DFT results

r2SCAN gives orthorhombic Zn3LaCa (Cmcm) a unit cell volume of 483.6 Å³ and a number of atoms in the cell of 20.

PET-OMAD-S (machine-learned potential) gives hexagonal carborundum (P-6m2) a cell volume V (Z = 1) of 17.80 Å³.

r2SCAN gives PdGaSn (R3m) a volume of the conventional unit cell (hexagonal axes, 9 atoms) of 171.8 Å³.

r2SCAN+rVV10 predicts that C20H8F6O6 (P-1) has a cell volume V of 429.6 Å³ and a number of formula units Z of 1.

r2SCAN gives orthorhombic AlPt2O6 (Pnnm) a conventional cell volume (Z = 2) of 187.0 Å³ and a volume per atom of 10.39 Å³.

r2SCAN+D3(BJ) predicts that monoclinic ZnAt2 (C2/c) has a volume of the conventional unit cell of 490.6 Å³, a number of atoms in the cell of 12 and a volume per atom of 40.89 Å³.

WC gives MnS (P63/mmc) a volume of the unit cell (Z = 2) of 60.29 Å³.

r2SCAN gives hexagonal CuYGe (P63/mmc) a cell volume V (Z = 4) of 231.1 Å³.

LDA gives monoclinic C28H16N2 (C2/c) a volume of the conventional unit cell of 1713 Å³ and a number of atoms in the cell of 184.

PBEsol predicts that cubic GaCs3Cl6 (Fm-3m) has a unit cell volume (Z = 4) of 1353 Å³ and a volume per atom of 33.83 Å³.

PBEsol gives rhombohedral TiCoCl6 (R-3) a unit-cell volume (hexagonal axes, Z = 3) of 491.5 Å³ and a volume per atom of 20.48 Å³.

r2SCAN predicts that rhombohedral NbTiCN (R3m) has a unit-cell volume (hexagonal axes) of 125.2 Å³ and a number of formula units Z of 3.

r2SCAN predicts that tetragonal ZrRbCs2OF5 (I4mm) has a volume of the conventional unit cell (Z = 2) of 427.6 Å³.

r2SCAN+rVV10 predicts that monoclinic GeTeSe (P21/c) has a cell volume V (Z = 4) of 371.2 Å³.

GFN1-xTB (tight binding) predicts that tetragonal NiCo3Si8 (I4/mmm) has a cell volume of 333.0 Å³ and a number of atoms in the cell of 24.

r2SCAN gives tetragonal GaZnRh4Sc2 (P4/mmm) a unit cell volume (8 atoms) of 118.3 Å³.